{"formula": "In2ScN3", "sg": "P-3m1", "xc": "PBEsol", "volume [Å³ per atom]": 12}
{"formula": "TiCl₂ (titanium dichloride)", "sg": "Fm-3m", "xc": "PBEsol", "volume [Å³ per atom]": 19}
{"formula": "Al₂NbScSb₂", "sg": "Pm", "xc": "PBEsol", "volume [Å³ per atom]": 19}
{"formula": "K4PdP2S8", "sg": "P-1", "xc": "r2SCAN+rVV10", "volume [Å³ per atom]": 25}